{"compound": "monoclinic Y4RhSn", "space_group": "C2/c, monoclinic", "method": "r2SCAN", "net spin moment (with spin-orbit coupling) [μB per formula unit]": 0.36}
{"compound": "monoclinic Sr8Ir2In", "space_group": "C2/m, monoclinic", "method": "r2SCAN", "net spin moment (with spin-orbit coupling) [μB per formula unit]": 0.93}
{"compound": "tetragonal La5Pd2Au", "space_group": "I4/mcm, tetragonal", "method": "r2SCAN", "net spin moment (with spin-orbit coupling) [μB per formula unit]": 1.31}
{"compound": "monoclinic Cs3PbPu2O9", "space_group": "Cm, monoclinic", "method": "r2SCAN", "net spin moment (with spin-orbit coupling) [μB per formula unit]": 0.91}
{"compound": "monoclinic Y2AuGa3", "space_group": "Cm, monoclinic", "method": "r2SCAN", "net spin moment (with spin-orbit coupling) [μB per formula unit]": 0.38}
{"compound": "monoclinic Sr3PtI3", "space_group": "P21/m, monoclinic", "method": "r2SCAN+rVV10", "net spin moment (with spin-orbit coupling) [μB per formula unit]": 0.58}
{"compound": "orthorhombic Ba8Ag3Au2", "space_group": "Cmmm, orthorhombic", "method": "r2SCAN", "net spin moment (with spin-orbit coupling) [μB per formula unit]": 0.06}